DFT results

We ran DFT (PBEsol) on TiZr₃S₈ [P-43m, cubic] and found that its volume of the conventional unit cell is 234.4 Å³ and its number of formula units Z is 1. When Co4Ga3Pb [R-3m] is calculated with r2SCAN meta-GGA, the conventional cell volume (hexagonal axes, Z = 3) is 318.8 Å³. When PtZrP₂F₂ [Pm, monoclinic] is calculated with SevenNet-l3i5+D3(BJ) (machine-learned potential) (remark: doubtful: it relaxed to a cell whose proportions differ from the given one's by over 8%), the conventional cell volume (6 atoms) is 102.1 Å³ and the volume per atom is 17.01 Å³. We ran DFT (PBEsol) on VTiTa₂Ge₄ [P2/m, monoclinic] and found that its unit-cell volume is 134.8 Å³ and its number of formula units Z is 1. We ran DFT (PBEsol) on LiAlSe2 [P-4m2] and found that its unit cell volume (4 atoms) is 90.57 Å³. When SnIn₆AlZr₁₀ [P-31m, trigonal] is calculated with r2SCAN meta-GGA, the unit-cell volume (18 atoms) is 399.6 Å³. When ordered InP₀.₅As₀.₅ [P2₁/m, monoclinic] is calculated with PET-OMAD-S (machine-learned potential), the volume of the unit cell (8 atoms) is 216.3 Å³. We ran DFT (PBEsol) on TiHfSi₄N₈ [Pm, monoclinic] and found that its unit cell volume is 165.4 Å³ and its number of formula units Z is 1. We ran r²SCAN+rVV10 on WRuCoTe₆ [P-1, triclinic] and found that its unit cell volume is 413.8 Å³, its number of atoms in the cell is 18 and its volume per atom is 22.99 Å³. When Ni₂Ta₃ [I4/mmm, tetragonal] is calculated with SevenNet-0 (machine-learned potential), the volume of the unit cell is 152.7 Å³ and the number of atoms in the cell is 10. When CoPt2Ni [Pmmm] is calculated with DFT (PBEsol), the conventional cell volume is 51.48 Å³ and the number of formula units Z is 1. When fluorite hafnium oxide is calculated with DFT (PBE), the volume of the conventional unit cell is 132.1 Å³ and the number of atoms in the cell is 12. When Ti₃Si₄C₇ [R3m, rhombohedral] is calculated with HSE12s+SOC, the unit-cell volume (hexagonal axes) is 476.1 Å³ and the number of atoms in the cell is 42. When CaF2-type Ga₂Pt is calculated with LAK, the unit cell volume (12 atoms) is 216.3 Å³ and the volume per atom is 18.03 Å³. We ran DFT-LDA on ordered PbS₀.₂₅Se₀.₇₅ [Pmm2, orthorhombic] and found that its unit cell volume (8 atoms) is 215.1 Å³. When NaLaHf2Se6 [Amm2] is calculated with MACE-MPA-0 (machine-learned potential), the volume of the unit cell (Z = 2) is 565.1 Å³. When PbBaO₂ [R-3m, rhombohedral] is calculated with r²SCAN+rVV10, the unit cell volume (hexagonal axes, Z = 3) is 283.9 Å³. We ran r2SCAN meta-GGA on Y3O4 [Pnma] and found that its volume of the unit cell is 376.3 Å³ and its number of formula units Z is 4. When Pt₇ZrGe₂ [I4/mmm, tetragonal] is calculated with r²SCAN+D3(BJ), the unit cell volume (Z = 2) is 324.4 Å³ and the volume per atom is 16.22 Å³. We ran BEEF-vdW on NbZr₆ [R-3, rhombohedral] and found that its cell volume (hexagonal axes, 21 atoms) is 470.3 Å³ and its volume per atom is 22.40 Å³. We ran PET-OMAD-S (machine-learned potential) on ordered Ga₀.₅Al₀.₅Sb [P3m1, trigonal] and found that its cell volume is 115.3 Å³, its number of atoms in the cell is 4 and its volume per atom is 28.82 Å³. When C14H8S6 [P21/c] is calculated with HSE06+D3(BJ) (remark: doubtful: the cell isn't fully relaxed), the volume of the unit cell (Z = 4) is 1428 Å³ and the volume per atom is 12.75 Å³. When thiospinel CoNi2S4 [Fd-3m] is calculated with PET-MAD-S 1.6 (machine-learned potential), the volume of the unit cell is 809.9 Å³, the number of formula units Z is 8 and the volume per atom is 14.46 Å³. When RuBa [P6₃/mmc, hexagonal] is calculated with DFT (PBEsol), the conventional cell volume (4 atoms) is 113.8 Å³.